- PbPd(BO$_3$)$_2$ (space group R$\bar{3}$, rhombohedral): r2SCAN formation energy from the elements -1.70 eV atom⁻¹
- V$_4$GaSnC$_2$ (space group P$\bar{6}$m2, hexagonal): r2SCAN elastic modulus c$_{11}$ 304 GPa, elastic modulus c$_{12}$ 91.8 GPa, elastic modulus c$_{13}$ 106 GPa, elastic modulus c$_{33}$ 272 GPa, elastic modulus c$_{44}$ 117 GPa
- LiCe2MnS5 (space group Cmc21): r2SCAN shortest Li–S bond length 2.32 Å, shortest Mn–S bond length 2.36 Å, shortest Ce–S bond length 2.86 Å
- KBr$_3$(001) surface (space group P$\bar{1}$, triclinic), 14.0 Å thin film: HSE06 calculated bandgap 2.94 eV
- CaPdAuGe$_2$ (space group I$\bar{4}$m2, tetragonal): r2SCAN plasma frequency 5.37 eV, rms band velocity at the Fermi level 7.08 ×10⁵ m/s, product of electrical resistivity ρ and carrier mean free path λ 13.2 ×10⁻¹⁶ Ω m², ħω_p,min 5.05 eV, maximum Drude plasma frequency 5.94 eV, best-axis ρλ 11.6 ×10⁻¹⁶ Ω m²
- SrCaZn$_2$Bi$_4$ (space group I4mm, tetragonal): r2SCAN+rVV10 absorption cross section per unit volume of a small sphere in water from 400 to 700 nm 8.7 μm²/μm³, absorption cross section per unit volume of a small sphere in water from 700 to 1350 nm 8.5 μm²/μm³
- Ca$_2$ZrSe$_4$ (space group Pbam, orthorhombic): r2SCAN+rVV10 formation energy from the elements -1.96 eV atom⁻¹
- Zr$_3$Rh (space group I$\bar{4}$2m, tetragonal), non-spin-polarized: r2SCAN B$_0$ 121 GPa
- Al$_2$WO$_6$ (space group P4$_2$/mnm, tetragonal): r2SCAN+U magnetic moment per atom 0.00 Bohr magnetons per atom
- Ca$_2$Pt$_2$In$_3$Ga (space group Cm, monoclinic): r2SCAN shear modulus of elasticity 33.5 GPa, E 87.4 GPa, Poisson ratio (ν) 0.30, crystallographic density D$_x$ 8.44 g/cm³, bulk modulus under hydrostatic loading 72.9 GPa, elastic anisotropy index Aᵁ 0.82
- GaAlO3 (space group R32), Al vacancy, in the growth that favours it most: r2SCAN with HSE06 band edges formation energy with the Fermi level at midgap 3.06 eV
- Rb2ZrTeS2 (space group Cmcm): r2SCAN+rVV10 shortest Zr–S bond length 2.52 Å, shortest Zr–Te bond length 2.71 Å, shortest Rb–S bond length 3.36 Å